## Fe2O(BO3) [P2_1/c]
HSE06 results
computed direct band gap: 1.40 eV

## Pt-Ni-Cu-Al compound PtNiCu3Al5 [Cm]
LAK results
remark: doubtful: it includes the strain energy of another functional's geometry
formation energy from the elements: -0.44 eV/atom

## OsI2F6 [P-1]
r2SCAN+rVV10 results
size of the spin moment per osmium atom with spin-orbit interaction included: 1.33 Bohr magnetons

## Fe2Co4GaSi [R-3m]
r2SCAN results
EFG Vzz (Fe): 0.12 ×10²¹ V/m²
EFG asymmetry parameter η at the Fe site: 0.00
EFG Vzz (Ga): 0.47 ×10²¹ V/m²
EFG asymmetry parameter η at the Ga site: 0.00
Ga quadrupolar coupling constant CQ (absolute value): 1.96 MHz
highest NQR transition frequency for Ga: 0.981 MHz

## La-Mn-Bi compound La6MnBi2 [P-62m]
r2SCAN+rVV10 results
EFG Vzz (Mn): 0.76 ×10²¹ V/m²
EFG asymmetry parameter η at the Mn site: 0.00
Mn quadrupolar coupling constant CQ (absolute value): 6.09 MHz
highest NQR transition frequency for Mn: 1.83 MHz
EFG Vzz (Bi): 3.39 ×10²¹ V/m²
EFG asymmetry parameter η at the Bi site: 0.00

## Sc2(SeO3)3 [P6_3/m], conduction-band electrons
HSE06 + SOC results
thermoelectric power at 900 K and a carrier density of 1e+18 cm⁻³: -673 μV K⁻¹
thermoelectric power at 900 K and a carrier density of 1e+19 cm⁻³: -475 μV K⁻¹
thermoelectric power at 900 K and a carrier density of 1e+20 cm⁻³: -280 μV K⁻¹
thermoelectric power at 900 K and a carrier density of 1e+21 cm⁻³: -104 μV K⁻¹

## Zr4SnB2N2 [P-6m2]
PBEsol results
total magnetic moment per atom: 0.00 Bohr magnetons per atom

## Cd2SnO4 (cadmium tin oxide) [Pbam], (110) facet
r2SCAN+rVV10 results
E_surf: 1.57 J/m²

## BaZrSi2O7 [C2]
r2SCAN results
Zr quadrupolar coupling constant CQ (absolute value): 29.0 MHz
highest NQR transition frequency for Zr: 8.69 MHz
EFG Vzz (Si): -2.97 ×10²¹ V/m²
EFG asymmetry parameter η at the Si site: 0.79

## ZnTe (zinc telluride), interstitial tungsten atom (W_i)
HSE06 results
ZPL energy for electron capture by the +2 charge state: 1.42 eV
relaxation energy for electron capture in charge state +2: 0.16 eV
average phonon energy ⟨ħω⟩ for electron trapping at a defect of charge +2: 19 meV
lower bound on the Huang–Rhys factor S for electron capture in charge state +2: 8.4
classical CC-diagram barrier to nonradiative electron trapping by a defect of charge +2: 2.46 eV
vertical emission energy for radiative electron capture by the +2 state: 1.26 eV

## YAsP4 [P2_1/m]
r2SCAN results
electron effective mass m* along a direction tilted 15° from the reciprocal axis a*: 0.33 m_e
electron effective mass me* at 15° from c: 0.42 m_e
effective electron mass in the b direction: 1.0 m_e

## EuAsO3 [P21/m]
r2SCAN results
computed VBM–CBM gap: 0.00 eV

## Nb-Al compound NbAl3 [Pm-3m]
r2SCAN results
cell volume per atom: 15.6 A^3/atom

## KRbCd2Ir2Cl12 [C2], under uniaxial strain of -1% in the [100] direction
HSE06 results
computed VBM–CBM gap: 3.80 eV

## RaTiO3 (radium titanium oxide) [Pm-3m]
HSE06+BSE results
refractive index at 589 nm including excitonic effects: 2.776

## Mg-Zr-Al compound Mg14ZrAl [Amm2], silver on the magnesium site (AgMg) (site 5 of 7), on 1 of 28 sublattice sites
r2SCAN results
ΔE_sub: -0.33 eV

## AuCu3Sn4 [P-3m1], +1% uniaxial strain along [11-20], other dimensions held
r2SCAN results
average DOS within approximately ±0.2 eV of the Fermi level: 0.314 states/eV per atom
elastic strain energy: 0.543 meV atom⁻¹
stress along the uniaxial loading direction (positive for tension): 1.148 GPa

## Sc-V-In compound ScV2In4 [I4/mmm], external pressure of 8 GPa
r2SCAN results
average DOS within approximately ±0.2 eV of the Fermi level: 0.539 states/eV per atom

## Bi2SbSe4 [C2/m]
r2SCAN+rVV10 results
number of 4p electrons per selenium atom in filled states: 4.5
band center ε_4p − EF of occupied Se states: -3.49 eV

## RbTlAl2Br8 (rubidium thallium aluminum bromide) [R-3]
r2SCAN+rVV10 results
mean Bader atomic volume of rubidium: 30.8 Å³
mean Bader atomic volume of thallium: 33.8 Å³
mean Bader atomic volume of aluminum: 5.3 Å³
mean Bader atomic volume of bromine: 41.5 Å³

## Ca-Pt-Au compound Ca2Pt2Au [Immm]
r2SCAN results
imaginary part of the dielectric constant due to interband transitions at 3 eV: 9.2
imaginary part of the dielectric constant due to interband transitions at 5 eV: 6.6

## Ni2TeS [P-3m1]
r2SCAN+rVV10 results
density: 6.26 g/cm³
energy above the lowest-energy combination of other phases: 113 meV atom⁻¹
crystal binding energy relative to isolated atoms: 4.11 eV/atom
density of states at the Fermi energy: 0.69 per eV per atom

## Bi2ZnMnO6 (bismuth zinc manganese oxide) [R3]
r2SCAN+U results
effective mass of electrons: 0.86 m_e

## Cd4ZnO5 [R3m], at 2 GPa
PBEsol results
cell volume per atom: 15.1 A^3/atom

## Ti3Mn3Ge2Si [P-62m]
r2SCAN results
EFG Vzz (Si): -1.26 ×10²¹ V/m²
EFG asymmetry parameter η at the Si site: 0.00

## Mn2PdGe [P4/mmm]
PBEsol results
cell volume per atom: 13.2 A^3/atom

## ZnHfF6 (zinc hafnium fluoride) [Fm-3m]
PBE0, of the electrons alone, at long wavelengths results
birefringence Δn: 0.000
n: 1.410

## Y2CN2O2 [P6_3/mmc]
r2SCAN results
formation energy from the elements: -2.47 eV/atom

## SrBi2O4 (2L)
r2SCAN+rVV10 results
W_sep: 0.353 J/m²
shear stiffness per unit area: 18.7 GPa/nm
interlayer distance between facing atomic planes: 2.875 Å

## La3Pt4Ga2 [C2/m]
r2SCAN results
reflectivity for light of wavelength 450 nm: 42 %
reflectivity for light of wavelength 550 nm: 43 %
reflectivity for light of wavelength 633 nm: 51 %
reflectivity for light of wavelength 650 nm: 52 %

## Zr3SeCl7 [P3m1]
r2SCAN+rVV10 results
geometric thickness of one layer (without vdW radii): 3.42 Å
monolayer strain on release from the crystal: 0.2 %
interlayer distance in the bulk crystal: 6.19 Å
closest atomic contact between neighboring layers: 3.52 Å

## cubic NaBr(100) on top of hexagonal InN(11-20)
r2SCAN+rVV10 results
ideal work of separation: 1.00 J/m²
minimum atom–atom distance between film and substrate: 2.35 Å
interface dipole potential step ΔV: -0.965 eV